DFT results

G0W0@r²SCAN, with spin-orbit coupling where it matters, averaged at 300 K, over all directions predicts that Nb₂Ca₄O₉ in P2₁/c has an average electron effective mass me* from G0W0 of 1.48 mₑ.